- AlV$_7$ (R$\bar{3}$m): DFT-r2SCAN 11 component of the elastic stiffness tensor in Voigt notation 208 GPa, 12 component of the elastic stiffness tensor in Voigt notation 91.9 GPa, 13 component of the elastic stiffness tensor in Voigt notation 89.8 GPa, 33 component of the elastic stiffness tensor in Voigt notation 175 GPa, 44 component of the elastic stiffness tensor in Voigt notation 50.2 GPa, 14 component of the elastic stiffness tensor in Voigt notation 1.5 GPa
- BiO$_4$Te (Cc): DFT-r2SCAN 46 component of the elastic stiffness tensor in Voigt notation -0.2 GPa
- CaMg3O4 (Cmmm): DFT-r2SCAN 11 component of the elastic stiffness tensor in Voigt notation 310 GPa, 12 component of the elastic stiffness tensor in Voigt notation 85.6 GPa, 13 component of the elastic stiffness tensor in Voigt notation 57.3 GPa, 22 component of the elastic stiffness tensor in Voigt notation 272 GPa, 23 component of the elastic stiffness tensor in Voigt notation 90.8 GPa, 33 component of the elastic stiffness tensor in Voigt notation 293 GPa
- Bi$_2$Sb$_3$TeY$_6$ (C2/m): r²SCAN+rVV10 46 component of the elastic stiffness tensor in Voigt notation -9.1 GPa
- SrLa11 (P6/mmm): DFT-r2SCAN 11 component of the elastic stiffness tensor in Voigt notation 43.5 GPa, 12 component of the elastic stiffness tensor in Voigt notation 16.0 GPa, 13 component of the elastic stiffness tensor in Voigt notation 9.0 GPa, 33 component of the elastic stiffness tensor in Voigt notation 47.5 GPa, 44 component of the elastic stiffness tensor in Voigt notation 12.0 GPa
- As$_2$MgSr$_2$ (Ibam): r²SCAN+rVV10 44 component of the elastic stiffness tensor in Voigt notation 25.1 GPa, 55 component of the elastic stiffness tensor in Voigt notation 32.1 GPa, 66 component of the elastic stiffness tensor in Voigt notation 25.2 GPa
- Co$_2$Ni$_8$Zn (C2/m): DFT-r2SCAN 44 component of the elastic stiffness tensor in Voigt notation 147 GPa, 55 component of the elastic stiffness tensor in Voigt notation 69.8 GPa, 66 component of the elastic stiffness tensor in Voigt notation 137 GPa, 15 component of the elastic stiffness tensor in Voigt notation -26.8 GPa, 25 component of the elastic stiffness tensor in Voigt notation -10.8 GPa, 35 component of the elastic stiffness tensor in Voigt notation 30.7 GPa
- IrNi$_4$Rh$_3$ (C2/m): DFT-r2SCAN 46 component of the elastic stiffness tensor in Voigt notation 10.5 GPa
- La8NiAg2 (C2/m): DFT-r2SCAN 44 component of the elastic stiffness tensor in Voigt notation 21.0 GPa, 55 component of the elastic stiffness tensor in Voigt notation 12.9 GPa, 66 component of the elastic stiffness tensor in Voigt notation 15.3 GPa, 15 component of the elastic stiffness tensor in Voigt notation 1.8 GPa, 25 component of the elastic stiffness tensor in Voigt notation 1.7 GPa, 35 component of the elastic stiffness tensor in Voigt notation -7.4 GPa
- Ga$_2$GeRu$_3$ (Cmmm): DFT-r2SCAN 44 component of the elastic stiffness tensor in Voigt notation 89.0 GPa, 55 component of the elastic stiffness tensor in Voigt notation 90.8 GPa, 66 component of the elastic stiffness tensor in Voigt notation 98.0 GPa
- Na3LiWO5 (P-1): DFT-r2SCAN 45 component of the elastic stiffness tensor in Voigt notation -1.3 GPa, 46 component of the elastic stiffness tensor in Voigt notation -3.2 GPa, 56 component of the elastic stiffness tensor in Voigt notation 4.1 GPa
- V2RuN (R3m): DFT-r2SCAN 11 component of the elastic stiffness tensor in Voigt notation 501 GPa, 12 component of the elastic stiffness tensor in Voigt notation 164 GPa, 13 component of the elastic stiffness tensor in Voigt notation 184 GPa, 33 component of the elastic stiffness tensor in Voigt notation 531 GPa, 44 component of the elastic stiffness tensor in Voigt notation 92.7 GPa, 14 component of the elastic stiffness tensor in Voigt notation -1.4 GPa
- Mo$_4$O$_{15}$Sm$_2$ (P$\bar{1}$): DFT-r2SCAN 11 component of the elastic stiffness tensor in Voigt notation 89.1 GPa, 12 component of the elastic stiffness tensor in Voigt notation 39.3 GPa, 13 component of the elastic stiffness tensor in Voigt notation 42.4 GPa, 22 component of the elastic stiffness tensor in Voigt notation 111 GPa, 23 component of the elastic stiffness tensor in Voigt notation 41.1 GPa, 33 component of the elastic stiffness tensor in Voigt notation 124 GPa
- F$_8$Fe$_2$Zr (C2/m): r²SCAN+U 11 component of the elastic stiffness tensor in Voigt notation 126 GPa, 12 component of the elastic stiffness tensor in Voigt notation 33.6 GPa, 13 component of the elastic stiffness tensor in Voigt notation 51.9 GPa, 22 component of the elastic stiffness tensor in Voigt notation 166 GPa, 23 component of the elastic stiffness tensor in Voigt notation 33.0 GPa, 33 component of the elastic stiffness tensor in Voigt notation 100 GPa
- Sr2InReO6 (P21/c): DFT-r2SCAN 11 component of the elastic stiffness tensor in Voigt notation 239 GPa, 12 component of the elastic stiffness tensor in Voigt notation 137 GPa, 13 component of the elastic stiffness tensor in Voigt notation 118 GPa, 22 component of the elastic stiffness tensor in Voigt notation 237 GPa, 23 component of the elastic stiffness tensor in Voigt notation 104 GPa, 33 component of the elastic stiffness tensor in Voigt notation 266 GPa
- Y6CrSi2S14 (P1): DFT-r2SCAN 24 component of the elastic stiffness tensor in Voigt notation 0.8 GPa, 25 component of the elastic stiffness tensor in Voigt notation 2.8 GPa, 26 component of the elastic stiffness tensor in Voigt notation -2.0 GPa, 34 component of the elastic stiffness tensor in Voigt notation 0.3 GPa, 35 component of the elastic stiffness tensor in Voigt notation -1.4 GPa, 36 component of the elastic stiffness tensor in Voigt notation 1.3 GPa
- GaNi$_2$Ta (P6$_3$/mmc): DFT-r2SCAN 11 component of the elastic stiffness tensor in Voigt notation 347 GPa, 12 component of the elastic stiffness tensor in Voigt notation 160 GPa, 13 component of the elastic stiffness tensor in Voigt notation 127 GPa, 33 component of the elastic stiffness tensor in Voigt notation 395 GPa, 44 component of the elastic stiffness tensor in Voigt notation 86.8 GPa
- Sn2SiS4 (P21/c): r²SCAN+rVV10 11 component of the elastic stiffness tensor in Voigt notation 37.9 GPa, 12 component of the elastic stiffness tensor in Voigt notation 6.8 GPa, 13 component of the elastic stiffness tensor in Voigt notation 19.3 GPa, 22 component of the elastic stiffness tensor in Voigt notation 31.2 GPa, 23 component of the elastic stiffness tensor in Voigt notation 5.0 GPa, 33 component of the elastic stiffness tensor in Voigt notation 30.8 GPa
- C$_{18}$H$_{20}$N$_4$O$_8$ (P$\bar{1}$): r²SCAN+rVV10 44 component of the elastic stiffness tensor in Voigt notation 5.2 GPa, 55 component of the elastic stiffness tensor in Voigt notation 10.6 GPa, 66 component of the elastic stiffness tensor in Voigt notation 7.0 GPa, 14 component of the elastic stiffness tensor in Voigt notation 3.7 GPa, 15 component of the elastic stiffness tensor in Voigt notation -0.2 GPa, 16 component of the elastic stiffness tensor in Voigt notation -1.8 GPa
- Au$_3$Pd$_4$V$_2$ (C2/m): DFT-r2SCAN 46 component of the elastic stiffness tensor in Voigt notation 17.5 GPa
- As$_5$Ca$_2$Ni$_6$ (I4/mmm): DFT-r2SCAN 11 component of the elastic stiffness tensor in Voigt notation 195 GPa, 12 component of the elastic stiffness tensor in Voigt notation 56.9 GPa, 13 component of the elastic stiffness tensor in Voigt notation 73.4 GPa, 33 component of the elastic stiffness tensor in Voigt notation 148 GPa, 44 component of the elastic stiffness tensor in Voigt notation 49.9 GPa, 66 component of the elastic stiffness tensor in Voigt notation 25.5 GPa
- Cr$_4$Ga$_6$Se$_{15}$ (Cm): DFT-r2SCAN 44 component of the elastic stiffness tensor in Voigt notation 19.8 GPa, 55 component of the elastic stiffness tensor in Voigt notation 22.4 GPa, 66 component of the elastic stiffness tensor in Voigt notation 24.7 GPa, 15 component of the elastic stiffness tensor in Voigt notation -1.2 GPa, 25 component of the elastic stiffness tensor in Voigt notation 6.7 GPa, 35 component of the elastic stiffness tensor in Voigt notation 1.3 GPa
- AgLa$_6$Ru$_2$ (C2/m): DFT-r2SCAN 11 component of the elastic stiffness tensor in Voigt notation 57.9 GPa, 12 component of the elastic stiffness tensor in Voigt notation 43.7 GPa, 13 component of the elastic stiffness tensor in Voigt notation 23.9 GPa, 22 component of the elastic stiffness tensor in Voigt notation 66.3 GPa, 23 component of the elastic stiffness tensor in Voigt notation 23.4 GPa, 33 component of the elastic stiffness tensor in Voigt notation 80.6 GPa
- NiSi$_3$Zr$_2$ (Fmmm): DFT-r2SCAN 44 component of the elastic stiffness tensor in Voigt notation 97.6 GPa, 55 component of the elastic stiffness tensor in Voigt notation 101 GPa, 66 component of the elastic stiffness tensor in Voigt notation 98.3 GPa